NaAuI3 [C2/m] | DFT-PBEsol | unit-cell volume (Z = 4): 696.8 Å³
Ag4YLa5 [P4/mmm] | PET-MAD-S 1.6 (machine-learned potential) | unit-cell volume (Z = 1): 290.1 Å³
ThAl2BaO6 [P4/mmm] | DFT-r2SCAN | unit-cell volume (10 atoms): 112.0 Å³ | volume per atom: 11.20 Å³
A15 GaMo3 | PET-MAD-S 1.6 (machine-learned potential) | unit-cell volume: 121.0 Å³ | number of formula units Z: 2 | volume per atom: 15.12 Å³
Re2N [P6_3/mmc] | DFT-PBEsol | unit-cell volume (6 atoms): 67.71 Å³ | volume per atom: 11.29 Å³
PtFe2Ti3 [P4/mmm] | PET-OMat-S (machine-learned potential) | unit-cell volume: 83.10 Å³ | number of formula units Z: 1
ordered In0.75Al0.25As [Amm2] | MACE-MPA-0 (machine-learned potential) | unit-cell volume (16 atoms): 447.5 Å³
iron(III) iodide (FeI3) [R-3] | r²SCAN+rVV10 | unit-cell volume (hexagonal axes, 24 atoms): 829.4 Å³